First-principles data

Calculations on CrGa₂InS₆ in No. 15 with r2SCAN yield a first moment of the normalized indium partial phonon density of states of 117 1/cm, a first moment of the normalized gallium partial phonon density of states of 181 1/cm, a first moment of the normalized chromium partial phonon density of states of 220 1/cm and a first moment of the normalized sulfur partial phonon density of states of 256 1/cm.
Calculations on Ba4WO7 in P21 with HSE06 yield a calculated direct band gap of 4.28 eV, a ρ_calc of 6.50 g/cc and a decomposition energy (negative if stable) of 31 meV atom⁻¹.
With PBEsol, we obtain for Ga₂VF₄ in No. 139 a minimum optical phonon frequency ω_min at the Γ point (imaginary modes negative) of 44.50 1/cm.
With r²SCAN+D3(BJ)-ATM, we obtain for germanium substituting for aluminum in Al₂InSc₃N₆ in No. 47 (1-in-8 replacement) (remark: doubtful) a net μ_spin per cell of 0.333 Bohr magnetons and a largest atomic spin magnetic moment of 0.070 Bohr magnetons.
Calculations on K₄Mo₃O₇(O₂)₄·2H₂O in No. 2 with r2SCAN yield a CBM effective mass of 38.00 mₑ.
With PET-MAD-S 1.6 (machine-learned potential), we obtain for SrP₂O₆ in No. 162 a bulk elastic modulus of 154 GPa.
Calculations on diffusion of interstitial zinc in bulk 2H-WSe₂ in No. 194 (net charge 0) with r2SCAN yield an E_mig within the (0 0 1) plane of 1.10 eV and a migration barrier ΔEm in all three dimensions (upper limit) of 3.77 eV.
With r2SCAN, we obtain for InPtPd₃ in No. 2 a PDOS(EF) of palladium 4d orbitals per eV per atom of Pd of 0.42, a PDOS(EF) of platinum 5d orbitals per eV per atom of Pt of 0.61, a PDOS(EF) of indium 5s orbitals per eV per atom of In of 0.043 and a PDOS(EF) of indium 5p orbitals per eV per atom of In of 0.29.
With r2SCAN, we obtain for NH4LiBeF4 in Pna21 an index of refraction for a-polarized light of 1.368, a refractive index for light polarized along the b axis of 1.360 and an index of refraction for c-polarized light of 1.365.
Calculations on scheelite-type SmAsO₄ (under biaxial strain of +0.8% in the (001) plane) with PBEsol yield a volume per atom of 12 Å³/atom.
Calculations on Ir₂HfSi₂ in No. 129 with r2SCAN yield an E_f of -0.9 eV per atom.
With WC, we obtain for CdMgGe₂P₃As in No. 1 a calculated Eg (direct) of 0.984 eV.
Calculations on Bi₂AuPt₇Sb₂ in No. 139 with r2SCAN yield an imaginary part of the interband dielectric function at 0.5 eV of 104, an imaginary part of the interband dielectric function at 0.75 eV of 55, an imaginary part of the interband dielectric function at 1 eV of 42, an imaginary part of the interband dielectric function at 1.25 eV of 38, an imaginary part of the interband dielectric function at 1.5 eV of 34 and an imaginary part of the interband dielectric function at 2 eV of 17.
Calculations on TiMgCs₃Br₉ in No. 182 with r²SCAN with independent particles and HSE06's gap, where absorption reaches 1 per μm yield a threshold energy hν for an absorption coefficient of 1 per micron of 2.96 eV.
With r2SCAN, we obtain for a NaClF₄(213) slab in No. 140 (remark: may be polar) a surface energy per unit area of 0.3 J m⁻².
Calculations on a 2D form of AsO₂ with HSE06 yield a VBM depth below vacuum of 9.9 eV.